According to r2SCAN+rVV10 with HSE06 band edges, the GdScO3(100)/YScO3(100) heterojunction (remark: 4f levels left out) has a valence offset (film less substrate) of 0.0289 eV and a conduction offset (film less substrate) of 0.00853 eV. At the r2SCAN+rVV10 with HSE06 band edges level, I41/amd TiO2(101) on P-3m1 HfS2(0001) shows a valence offset (film less substrate) of -1.58 eV and a conduction offset (film less substrate) of 0.16 eV.